{"compound": "BiGeY", "space_group": "Cmcm, No. 63", "method": "DFT-PBEsol", "lowest optical-branch frequency at the BZ center (negative for an imaginary mode) [cm-1]": 57.47}
{"compound": "CuIn₁₂Nb₈Ni₃", "space_group": "R3̄m, No. 166", "method": "PET-OMat-S (machine-learned potential)", "lowest optical-branch frequency at the BZ center (negative for an imaginary mode) [cm-1]": -52.45}